DFT results

According to r2SCAN, LaZn4 in I4/mmm has a hyperbolic window width of 0.00 eV and an average interband ε₂ between 800 and 2500 nm of 37.
According to r2SCAN+U shifted to the HSE06 gap, SrEuNiWO6 in F-43m has a static refractive index n(0) of 2.31, a high-frequency dielectric constant of 5.35, an optical constant n at 589 nm of 2.63, a direct-transition absorption onset at α = 1 × 10⁴ cm⁻¹ of 1.92 eV, a calculated energy difference ΔE (absorption onset minus band gap) of 0.09 eV and a direct-transition absorption onset at α = 10 × 10⁴ cm⁻¹ of 1.97 eV.
At the r2SCAN level, Tl2InAlF6 in R-3 shows an electric field gradient Vzz at Al of -0.114 ×10²¹ V/m², an Al quadrupolar asymmetry parameter ηQ of 0.00, a magnitude of e²qQ/h at the Al site of 0.405 MHz, a highest pure quadrupole resonance frequency of aluminum of 0.121 MHz, an electric field gradient Vzz at F of 5.82 ×10²¹ V/m² and a F quadrupolar asymmetry parameter ηQ of 0.10.
According to r2SCAN+U, Co2OF3 in Cmcm has a total magnetic moment per atom of 0.17 Bohr magnetons per atom.
According to r2SCAN, BiIn2IrO8 in Cmmm has a calculated energy band gap of 0.66 eV.
As measured, SrTa2O6 (Pnma) has a band gap of 4.4 eV (orthorhombic). At the G0W0 from r2SCAN, plus r2SCAN's shift by spin-orbit coupling level, α-SrTa2O6 (structure from r2SCAN relaxation) shows a calculated energy band gap of 5.27 eV.
According to r2SCAN, Mg5Al2 in Ibam has a Mg–Al nearest-neighbor distance of 2.85 Å.
At the r2SCAN level, LaGeSi in Imma shows an imaginary dielectric function ε2 (interband only) at 3 eV of 15 and an imaginary dielectric function ε2 (interband only) at 5 eV of 9.3.